Compound; Symmetry; Theory; Result
SmZnSn; P6₃/mmc, No. 194; DFT-r2SCAN; "cell volume 287.9 Å³; number of formula units Z 4"
ZnY₄Se₇; Cm, No. 8; DFT-PBEsol; "cell volume 573.3 Å³; number of atoms in the cell 24"
HgCd3SeTe3; R3m; CAM-B3LYP; "cell volume (hexagonal axes) 812.9 Å³; number of atoms in the cell 24; volume per atom 33.87 Å³"
Li7Mg; P-6m2; DFT-PBEsol; "cell volume 160.0 Å³; number of atoms in the cell 8; volume per atom 20.00 Å³"